{"compound": "ferroelectric orthorhombic hafnium(IV) oxide", "system": "uniaxial [010] strain of -3%", "method": "HSE06", "computed smallest direct gap [eV]": 6.155, "experimental value": "unstrained HfO2 (phase not stated): smallest direct gap = 5.9 eV"}
{"compound": "monoclinic In2YSbTe6", "space_group": "No. 6", "method": "HSE06", "computed smallest direct gap [eV]": 1.161}
{"compound": "monoclinic Au2N2C2SO", "space_group": "No. 6", "system": "same cell size and shape as Ag2N2C2SO", "method": "DD-r²SCANH", "computed smallest direct gap [eV]": 3.990}
{"compound": "rhombohedral strontium hexafluoroplumbate(IV)", "space_group": "No. 148", "method": "GW (G₀W₀@HSE06)", "computed smallest direct gap [eV]": 6.728}
{"compound": "CsCdInP2", "space_group": "C2/m", "method": "r²SCAN+SOC", "computed smallest direct gap [eV]": 0.952}
{"compound": "Cs2KYBr6", "space_group": "Fm-3m", "system": "+3.6% biaxial strain in the (001) plane", "method": "PBEsol", "computed smallest direct gap [eV]": 4.147}
{"compound": "monoclinic Pb6S5Se", "space_group": "No. 12", "system": "ε = +1.6% along [100], all other strain components zero", "method": "r²SCAN", "computed smallest direct gap [eV]": 0.733}
{"compound": "monoclinic RbSb(010) slab", "space_group": "No. 14", "system": "d_slab = 10.7 Å", "method": "r²SCAN", "computed smallest direct gap [eV]": 0.179, "experimental value": "bulk RbSb (P212121): band gap = 0.88 eV"}
{"compound": "alpha-rhombohedral elemental boron", "system": "under 5 GPa pressure", "method": "DD-RSH-CAM", "computed smallest direct gap [eV]": 2.395, "experimental value": "B (amorphous): smallest direct gap = 1.38 eV (film, from spectral dependence of imaginary permittivity, optical constants)"}
{"compound": "trigonal Zn5BeTe6", "space_group": "No. 156", "method": "DD-RSH-CAM", "computed smallest direct gap [eV]": 2.775}
{"compound": "Hg3SiS2F6", "space_group": "P-3m1", "method": "DD-r²SCANH", "computed smallest direct gap [eV]": 5.905}
{"compound": "hexagonal ordered Li3As0.5Sb0.5", "space_group": "No. 187", "method": "LDA", "computed smallest direct gap [eV]": 1.705}